| Formula | Symmetry | Case | Method | Remark | Result |
|---|---|---|---|---|---|
| PbZnCd2SSe3 | Pm | - | BLYP | - | electron effective mass m* 0.70 m_e |
| ordered Hf0.25Zr0.75Cu | Cm | - | r²SCAN | - | Im ε_inter at ħω = 3 eV 10; Im ε_inter at ħω = 5 eV 7.5 |
| (114)-oriented NdPt2In7 surface | I4/mmm | - | r2SCAN+rVV10 | - | E_surf 1.2 J/m² |
| I-42m Ag2BaGeS4(001) on Pca21 HfO2(100) | - | - | r2SCAN+rVV10 with HSE06 band edges | - | hole barrier from the film into the substrate 3.03 eV; electron barrier from the substrate into the film -1.38 eV |
| K3Mg2CoF9 | P-3m1 | - | r2SCAN+U | - | computed energy band gap 3.9 eV |
| In3S4 | C2/m | - | r²SCAN | - | enthalpy of formation -0.7 eV atom⁻¹ |
| iron monosilicide (100) [P213]/Bi2OS2 (001) [P4/nmm] stack | - | - | r2SCAN+rVV10 | - | ideal work of separation (W_sep) 1.49 J/m²; minimum interfacial distance 2.10 Å; potential step due to the interface dipole 0.319 eV |
| MgHf2C | R3m | - | HSEsol | - | density of electronic states g(E) within roughly 0.2 eV on either side of the Fermi level 0.458 states/eV per atom; average Fermi velocity 4.484 10⁵ m/s |
| Tl3Cu3Ta2S8 | C2 | Ta-on-Cu antisite, Wyckoff position 4c at (0.13, 0.25, 0.68) | r2SCAN+rVV10 with HSE06 band edges | - | charge-state transition level (+3/+2) referenced to the VBM 0.01 eV; charge-state transition level (+3/+2) under the CBM 2.61 eV; charge-state transition level (+2/+1) referenced to the VBM 0.72 eV; charge-state transition level (+2/+1) under the CBM 1.90 eV; charge-state transition level (+1/0) referenced to the VBM 1.44 eV; charge-state transition level (+1/0) under the CBM 1.18 eV |
| Ga3Al3P4As2 | Cm | neutral Al vacancy (next to 4 P), 36-atom cell, from the pure elements | r2SCAN+D3(BJ)-ATM | doubtful: it includes the strain energy of another functional's geometry | formation enthalpy 5.3 eV |
| Cs2HoLuS4 | P-3m1 | - | r2SCAN+rVV10 shifted to the HSE06 gap | - | refractive index in the long-wavelength limit 2.19; electronic part of the relative permittivity (εel) 4.80; n at 589 nm 2.28; Δn (long-wavelength limit) 0.045; double refraction for 589 nm light 0.056; Abbe number 17 |
| LaRhAl4Si2 | P4/mmm | In substituting for Al, 1 in 16 | HSE | - | density of electronic states g(E) within roughly 0.4 eV on either side of the Fermi level 0.242 states/eV per atom |
| Ag2AuSn | I-4m2 | - | r²SCAN | - | CIELAB lightness 85; CIE 1976 a* coordinate 2; b* -1; chroma C* 2 |
| Nb | P63/mmc | - | r²SCAN | - | Im ε_inter at ħω = 0.5 eV 65; Im ε_inter at ħω = 0.75 eV 55; Im ε_inter at ħω = 1 eV 60; Im ε_inter at ħω = 1.25 eV 55; Im ε_inter at ħω = 1.5 eV 51; Im ε_inter at ħω = 2 eV 40 |
| SrMg | Pm-3m | - | r²SCAN | - | total e–ph coupling constant 0.32; percentage of the electron-phonon coupling constant λ from the three lowest branches 49 %; critical temperature for superconductivity 0.00 K; Tc^aniso 0.00 K; electronic specific heat coefficient γ including electron-phonon enhancement 5.5 mJ/(K² mol of formula units); DOS at EF summed over both spin channels 0.88 per eV per atom |
| Mg2HfZr2 | I4/mmm | - | G0W0 from r2SCAN | - | G0W0 quasiparticle lifetime of electrons 2 eV above the Fermi level 4.6 fs; G0W0 electron inelastic mean free path at 2 eV 1.6 nm; G0W0 electron inelastic mean free path at 5 eV 0.4 nm; hot-hole lifetime at 2 eV (G0W0) 3.0 fs; inelastic mean free path (IMFP) of 2 eV holes from G₀W₀ 1.1 nm |
| Cs5RbCl6 | C2/m | - | r2SCAN+rVV10 | - | EFG tensor eigenvalue Vzz for Rb 0.21 ×10²¹ V/m²; asymmetry parameter of the electric field gradient at Rb 0.68; Rb NQCC (absolute value) 0.672 MHz; frequency of the uppermost Rb NQR line 0.361 MHz |
| Ga2O3 | - | Si migration by the interstitial mechanism, β-phase, charge +4 | RPA+ on HSE06's orbitals | In r2SCAN a form with the displaced host atom further from the guest, or the host further rearranged, lies up to 0.2 eV below the lowest compact form; this method missed its lab check | diffusion barrier along [0 0 1] 1.29 eV |
| MgScInCl6 | P-31c | - | r2SCAN+rVV10 | - | number of 3d electrons per scandium atom in filled states 1.5; number of 5s electrons per indium atom in filled states 2.0; normalized first moment of the occupied In 5s projected density of states about the VBM -1.83 eV; number of 5p electrons per indium atom in filled states 0.7; number of 3p electrons per chlorine atom in filled states 5.5; normalized first moment of the occupied Cl 3p projected density of states about the VBM -3.02 eV |
| C3H9Cl3GaOP | Cc | - | HSE | - | computed energy band gap 6.6 eV |
| BiMgO2F | P4mm | - | r²SCAN | - | bulk-to-shear modulus ratio 1.79; longitudinal wave speed cL 4.12 km/s; vt 2.33 km/s; vm 2.59 km/s; Debye temperature θD 319 K; minimum phonon thermal conductivity 0.83 W/m-K |
| Sc4SnSe3 | I4/mmm | - | r²SCAN | - | N_3d(EF) of Sc in states/(eV·Sc atom) 0.75; N_5s(EF) of Sn in states/(eV·Sn atom) 0.004; N_5p(EF) of Sn in states/(eV·Sn atom) 0.14; N_4p(EF) of Se in states/(eV·Se atom) 0.054 |
| Sr3Pt3Sn | Cmcm | - | r²SCAN | - | reflectance at a wavelength of 450 nm 38 %; reflectance at a wavelength of 550 nm 46 %; reflectance at a wavelength of 633 nm 50 %; reflectance at a wavelength of 650 nm 50 % |
| Pb2Fe2OS2F2 | I4/mmm | same cell size and shape as Ba2Fe2OS2F2 | PET-OMat-S (machine-learned potential) | - | min. optical phonon freq. at Γ (imag. as negative) -47.19 cm⁻¹ |
| Li2LaScTe4 | P2/m | - | r²SCAN | doubtful | average electronic part of the relative permittivity 8.019; n_avg (long-wavelength limit, mean over directions) 2.832 |
| monolayer zirconium diselenide stacked on monolayer zirconium disulfide | - | - | r2SCAN+rVV10 | - | Eb 13.67 meV/Å²; separation between the two sheets 3.329 Å; interface dipole barrier -0.016 eV |
| Rb2TlFeCl6 | R-3m | - | r2SCAN+U+rVV10 shifted to the HSE06 gap | - | computed absorption onset relative to the band gap 0.01 eV; E_onset (direct absorption, α = 10/μm) 2.45 eV; direct absorption coefficient at 589 nm 0.00 per μm; photovoltaic efficiency limit of a 0.5 μm film from direct optical transitions 16.4 % |
| K0.5Ag0.5Ta0.5Nb0.5O3/Ag0.5K0.5NbO3 heterojunction (substrate: K0.5Ag0.5Ta0.5Nb0.5O3(001)) | - | - | a dielectric-dependent hybrid with spin–orbit coupling | - | hole barrier from the first layer into the second layer -0.0794 eV; computed bandgap of the first layer 3.11 eV; computed bandgap of the second layer 2.74 eV |
| Y2Rh5Al2Sn | P4/mbm | - | r²SCAN | - | real part of the dielectric function at 633 nm -2.3; Im(ε) at 633 nm 20 |
| Li6CaCeO6 | P-31c | - | r²SCAN | - | Ca NQCC (absolute value) 1.07 MHz; frequency of the uppermost Ca NQR line 0.229 MHz; EFG tensor eigenvalue Vzz for Ce -15.7 ×10²¹ V/m²; asymmetry parameter of the electric field gradient at Ce 0.00; EFG tensor eigenvalue Vzz for O 1.53 ×10²¹ V/m²; asymmetry parameter of the electric field gradient at O 0.50 |
| BaOs(PO4)2 | C2/m | - | r²SCAN | - | net magnetization 0.0 μB per atom |
| TaO | Pm-3m | - | r²SCAN | - | calculated density 13.17 g/cm^3; formation energy with respect to competing phases 23 meV/atom; cohesion energy 7.56 eV atom⁻¹; DOS at the Fermi level 0.27 per eV per atom |